Calculated properties

Q: What does DFT-r2SCAN give for Sc3Ag4Al4 (Immm)?
A: The shear modulus of elasticity is 54.6 GPa, the modulus of elasticity is 137 GPa, the Poisson's coefficient ν is 0.25, the ρ is 5.54 g/cm3, the modulus of hydrostatic compression is 91.1 GPa and the A^U is 0.20.

Task: estimate the DFT-HSE06 result for Ca₂AlCrO₅ (Ima2).
Answer: max abs(m) in Cr atomic spheres 2.38 μB

Q: What does DFT-r2SCAN give for Y₄Co₉Ni₄Cu₄Al₃ (P6/mmm)?
A: The heat of formation is -0.21 eV per atom.

Q: What does r²SCAN+rVV10 give for Bi₃IrS₆ (P2₁/m)?
A: The barycentre of the filled part of the S 3p band referenced to the valence band edge Ev is -3.24 eV.

Q: What does DD-RSH-CAM give for a P-on-S substitution in barium disulfide (C2/c)?
A: The (1+/0) thermodynamic transition level above the valence band edge is 0.96 eV, the donor ionization energy (1+/0) is 2.50 eV, the acceptor ionization energy (0/1−) is 2.05 eV and the (0/1−) thermodynamic transition level below the conduction band edge is 1.42 eV.

Q: What does HSE06+SOC give for the junction between GaAsSb (25% Sb) and InAlAs (31.25% In), (001) orientation, at the in-plane lattice constant of GaAs₀.₇₅Sb₀.₂₅?
A: The conduction-band edge of In₀.₃₁₂₅Al₀.₆₈₇₅As above that of GaAs₀.₇₅Sb₀.₂₅ is 0.442 eV, the valence-band edge of GaAs₀.₇₅Sb₀.₂₅ above that of In₀.₃₁₂₅Al₀.₆₈₇₅As is 0.595 eV, the theoretical bandgap of GaAs₀.₇₅Sb₀.₂₅ is 0.863 eV and the theoretical bandgap of In₀.₃₁₂₅Al₀.₆₈₇₅As is 1.90 eV.

Task: estimate the DFT (LDA) result for Mg2Rh2Si (P4/mbm).
Answer: density of electronic states g(E) within roughly 0.2 eV on either side of the Fermi level 0.464 states/eV per atom

Q: What does DFT-r2SCAN give for the (010) surface of Pb4Zr3TiO12 (Pm) (ending in half a plane of O over PbZrO, from the bulk band edges)?
A: The surface electron affinity (EA) is 3.15 eV.